Computed values

r2SCAN meta-GGA gives Sc6Cu2Zn (Immm) a plasma frequency ω_p of 1.51 eV, an RMS Fermi velocity of 1.56 ×10⁵ m/s, a λ × ρ_0 of 37.3 ×10⁻¹⁶ Ω m², a ħω_p,min of 1.31 eV, a largest intraband plasma frequency of 1.72 eV and a ρλ product along the best axis of 30.4 ×10⁻¹⁶ Ω m².
r2SCAN meta-GGA gives fcc potassium metal a plasma frequency ω_p of 4.25 eV, an RMS Fermi velocity of 8.47 ×10⁵ m/s and a λ × ρ_0 of 23.0 ×10⁻¹⁶ Ω m². When K (Im-3m) is measured, the plasma energy is 3.84 eV (300 K, extrapolated from infrared, Drude fit from infrared).
r2SCAN meta-GGA gives MoCr5Si2 (P-4m2, tetragonal) a plasma frequency ω_p of 4.26 eV, an RMS Fermi velocity of 3.82 ×10⁵ m/s, a λ × ρ_0 of 10.5 ×10⁻¹⁶ Ω m², a ħω_p,min of 4.08 eV, a largest intraband plasma frequency of 4.61 eV and a ρλ product along the best axis of 9.26 ×10⁻¹⁶ Ω m².
r2SCAN meta-GGA gives HfZrTiNi3PdAs4 (Pm, monoclinic) a plasma frequency ω_p of 0.95 eV, an RMS Fermi velocity of 2.05 ×10⁵ m/s, a λ × ρ_0 of 119 ×10⁻¹⁶ Ω m², a ħω_p,min of 0.58 eV, a largest intraband plasma frequency of 1.20 eV and a ρλ product along the best axis of 74.8 ×10⁻¹⁶ Ω m².
r2SCAN meta-GGA gives Gd3NiSi2 (Pnma) a plasma frequency ω_p of 1.69 eV, an RMS Fermi velocity of 2.31 ×10⁵ m/s, a λ × ρ_0 of 42.6 ×10⁻¹⁶ Ω m², a ħω_p,min of 0.87 eV, a largest intraband plasma frequency of 2.64 eV and a ρλ product along the best axis of 18.3 ×10⁻¹⁶ Ω m².
r2SCAN meta-GGA predicts that VMnFe (P3m1) has a plasma frequency ω_p of 3.54 eV, an RMS Fermi velocity of 3.92 ×10⁵ m/s, a λ × ρ_0 of 16.8 ×10⁻¹⁶ Ω m², a ħω_p,min of 2.89 eV, a largest intraband plasma frequency of 3.82 eV and a ρλ product along the best axis of 14.5 ×10⁻¹⁶ Ω m².
r2SCAN meta-GGA gives Sr2Pd2ZnAl (Ibam, orthorhombic) a plasma frequency ω_p of 4.14 eV, an RMS Fermi velocity of 5.68 ×10⁵ m/s, a λ × ρ_0 of 17.7 ×10⁻¹⁶ Ω m², a ħω_p,min of 2.14 eV, a largest intraband plasma frequency of 4.88 eV and a ρλ product along the best axis of 12.8 ×10⁻¹⁶ Ω m².
r2SCAN+rVV10 gives BaCuSe2 (P4/nmm, tetragonal) a plasma frequency ω_p of 3.47 eV, an RMS Fermi velocity of 5.98 ×10⁵ m/s, a λ × ρ_0 of 26.6 ×10⁻¹⁶ Ω m², a ħω_p,min of 1.21 eV, a largest intraband plasma frequency of 4.17 eV and a ρλ product along the best axis of 19.2 ×10⁻¹⁶ Ω m².
r2SCAN meta-GGA predicts that Ti4NbIn5 (P4/mmm, tetragonal) has a plasma frequency ω_p of 2.82 eV, an RMS Fermi velocity of 3.37 ×10⁵ m/s, a λ × ρ_0 of 23.3 ×10⁻¹⁶ Ω m², a ħω_p,min of 1.72 eV, a largest intraband plasma frequency of 3.23 eV and a ρλ product along the best axis of 18.1 ×10⁻¹⁶ Ω m².
r2SCAN meta-GGA predicts that Sr3Ir4Si4 (I-43m, cubic) has a plasma frequency ω_p of 2.19 eV, an RMS Fermi velocity of 2.67 ×10⁵ m/s and a λ × ρ_0 of 32.6 ×10⁻¹⁶ Ω m².
r2SCAN meta-GGA predicts that HfZr3C4 (Pm-3m, cubic) has a plasma frequency ω_p of 2.91 eV, an RMS Fermi velocity of 5.90 ×10⁵ m/s and a λ × ρ_0 of 36.7 ×10⁻¹⁶ Ω m².
r2SCAN meta-GGA predicts that LaNi2GaSi (P4/nmm, tetragonal) has a plasma frequency ω_p of 4.42 eV, an RMS Fermi velocity of 4.01 ×10⁵ m/s, a λ × ρ_0 of 10.7 ×10⁻¹⁶ Ω m², a ħω_p,min of 3.22 eV, a largest intraband plasma frequency of 4.91 eV and a ρλ product along the best axis of 8.59 ×10⁻¹⁶ Ω m².